Computed values

- SnNi2Tm2 (space group P4/mbm): r²SCAN ΔSC (no 4f moments) 0.025 meV, London penetration depth in the absence of 4f moments 54 nm, superconducting coherence length without 4f magnetic moments 3000 nm, γ (with electron-phonon mass enhancement) 8.9 mJ/(K² mol of formula units), density of states at the Fermi level for both spins 0.55 per eV per atom, plasma frequency 4.3 eV